Calculated properties

- ordered Hf0.5Zr0.5Se0.5S2.5 [Pm]: r2SCAN+rVV10 electron effective mass parallel to the layers 0.39 m_0, electron density-of-states effective mass 1.7 m_0, Nc at 300 K 5.4e+19 cm^-3, energy difference between the first and second conduction bands 0.29 eV, hole effective mass 0.80 m_0, in-plane hole effective mass m*h,∥ 0.57 m_0
- Ba4 O10 Pt1 Ti2 [Cmce], Al_Ti: r2SCAN with HSE06 band edges trap level Et − Ev (−/0) 0.81 eV, trap depth Ec − Et (−/0) 2.90 eV
- Ca1 Cu2 Se4 Si1 [I-42m]: r2SCAN meta-GGA (remark: signs depend on the cell's orientation) second harmonic generation (SHG) coefficient d14 -17.7 pm/V
- TiSi2 (001) (Fddd)/Nb4AlC3 (0001) interface: r2SCAN+rVV10 work of separation 4.35 J/m², shortest distance across the interface 2.55 Å, Φ(TiSi2) − Φ(Nb4AlC3) -1.02 eV
- N2 Ta1 Zn1 [P6_3mc]: r2SCAN meta-GGA density 10.18 g cm⁻³, signed distance to the hull of all other phases (positive above) 198 meV per atom, atomization energy per atom 5.45 eV atom⁻¹, N(EF) 0.45 per eV per atom
- Ba1 Pd2 Si1 [Cmcm]: r2SCAN meta-GGA barium 5d density of states at the Fermi energy per eV per barium atom 0.55, palladium 4d density of states at the Fermi energy per eV per palladium atom 0.17, silicon 3p density of states at the Fermi energy per eV per silicon atom 0.40
- alpha-aluminium fluoride, Cl_F: r2SCAN with HSE06 band edges ZPL (e⁻ capture at q = +1) 8.08 eV, relaxation energy E_rel (electron capture, initial charge +1) 1.77 eV, mean phonon energy Eph for capture of an electron by the +1 charge state 62 meV, lower bound on the electron–phonon coupling strength (Huang–Rhys S) for electron capture at defect charge +1 28.4, classical nonradiative multiphonon (NMP) barrier for electron capture in charge state +1 5.63 eV, luminescence peak if a centre of charge +1 captures an electron radiatively 6.31 eV
- Mg contact to InP (110): r2SCAN meta-GGA interfacial energy -0.492 J/m²